Crystal; Space group; System; Theory; Remark; Result; experimental value
Sr5Zn4; C2/m; -; r²SCAN; -; "imaginary part of the interband dielectric function at 0.5 eV 68; imaginary part of the interband dielectric function at 0.75 eV 46; imaginary part of the interband dielectric function at 1 eV 33; imaginary part of the interband dielectric function at 1.25 eV 19; imaginary part of the interband dielectric function at 1.5 eV 13; imaginary part of the interband dielectric function at 2 eV 6.8"; -
Zr(SeO3)2; P21/c; -; r²SCAN; -; "B/G 1.81; longitudinal elastic wave velocity (v_l) 4.15 km/s; speed of sound (transverse waves) 2.34 km/s; v_m 2.61 km/s; Debye temperature T_D 309 K; minimum lattice thermal conductivity 0.78 W/m·K"; -
Li2MnSiO4; Pnma; -; HSE; -; largest magnitude of the magnetisation integrated over one Mn-centred atomic sphere 4.09 μB; -
Cu2Pt3Y; P6/mmm; -; r²SCAN; -; atomic volume 17 Å3/atom; -
TaO2(100) (P4_2/mnm) deposited on CuInS2(103) (I-42d); -; -; r2SCAN+rVV10; this method failed a lab check: work of separation; ideal work of separation 1.04 J/m²; -
Ni9Ti2Zr; R-3m; valence-band holes; r2SCAN+SOC; The undoped crystal's own electrons and holes change the coefficient by 10 μV/K or more up to 10²¹ per cm³ at 300 K, up to 10²¹ at 600 K and up to 10²¹ at 900 K, and the second set's often at heavier doping and lower temperature too. Those values, of which some even have their sign reversed, hang on the overlap, and on giving electrons and holes the same relaxation time. HSE06 gives these bands no gap; "maximum PF/τ at 300 K 0.15 ×10¹⁰ W/(m K² s); maximum PF/τ at 600 K 1.9 ×10¹⁰ W/(m K² s); maximum PF/τ at 900 K 3.6 ×10¹⁰ W/(m K² s)"; -
wurtzite CdSe; P63mc; on the r2SCAN+rVV10 structure; CAM-B3LYP; -; calculated band gap 3.9 eV; band gap = 1.75 eV (wurtzite, 298 K)
Sc6Fe2Ag; Immm; -; r²SCAN; -; "magnetic ordering temperature in the mean-field approximation 906 K; Weiss constant θ 906 K; magnon energy bandwidth 351 meV"; -